* Sr2CrOsO6 in R-3: r2SCAN+U rms displacement at 298 K (Sr, c) 0.080 Å, rms displacement at 298 K (Sr, perpendicular to c) 0.079 Å, rms displacement at 298 K (Cr, c) 0.053 Å, rms displacement at 298 K (Cr, perpendicular to c) 0.054 Å, rms displacement at 298 K (Os, c) 0.047 Å, rms displacement at 298 K (Os, perpendicular to c) 0.047 Å
* Co2NiGa3 in P-3m1: DFT (r2SCAN) resistivity times mean free path along worst axis 19.1 ×10⁻¹⁶ Ω m²